Simulation summary

With DFT (r2SCAN), we obtain for CaSn2Ge (P4/mmm) a DOS at the Fermi level of 0.29 per eV per atom. Calculations on La2Rh5Zn2In (P4/mbm) with DFT (r2SCAN) yield a DOS at the Fermi level of 0.50 per eV per atom. Calculations on BaVP (P4/nmm) with r2SCAN+rVV10 yield a DOS at the Fermi level of 0.17 per eV per atom. With r2SCAN+rVV10, we obtain for monoclinic Sr₂InBiP (P2₁/m, No. 11) a DOS at the Fermi level of 0.41 per eV per atom. With DFT (r2SCAN), we obtain for orthorhombic Zr₃TaN₂ (Cmcm, No. 63) a DOS at the Fermi level of 0.37 per eV per atom. Calculations on tetragonal FePd₆Sb (P4/mmm, No. 123) with DFT (r2SCAN) yield a DOS at the Fermi level of 0.38 per eV per atom. With DFT (r2SCAN), we obtain for tetragonal MgMn₃Pt₁₂ (P4/mmm, No. 123) a DOS at the Fermi level of 0.75 per eV per atom. Calculations on orthorhombic ScZrCo₂Al (Imm2, No. 44) with DFT (r2SCAN) yield a DOS at the Fermi level of 0.53 per eV per atom. With DFT (r2SCAN), we obtain for orthorhombic TiPd₃In₂ (Cmmm, No. 65) a DOS at the Fermi level of 0.37 per eV per atom. With DFT (r2SCAN), we obtain for rhombohedral Mg₂Al₁₇ (R-3m, No. 166) a DOS at the Fermi level of 0.39 per eV per atom. Calculations on W5Mo7 (C2/m) with DFT (r2SCAN) yield a DOS at the Fermi level of 0.44 per eV per atom. With r2SCAN+rVV10, we obtain for monoclinic NiTiSnSe₃ (P2₁/m, No. 11) a DOS at the Fermi level of 0.13 per eV per atom. Calculations on Sr3Pt3Zn2 (Cmcm) with DFT (r2SCAN) yield a DOS at the Fermi level of 0.35 per eV per atom. Calculations on triclinic Ni₂CuZn₉ (P-1, No. 2) with DFT (r2SCAN) yield a DOS at the Fermi level of 0.24 per eV per atom. Calculations on trigonal Sr₂YSe₃ (P-3m1, No. 164) with r2SCAN+rVV10 yield a DOS at the Fermi level of 0.25 per eV per atom. Calculations on Co2Si-type dinickel germanide with DFT (r2SCAN) yield a DOS at the Fermi level of 0.51 per eV per atom.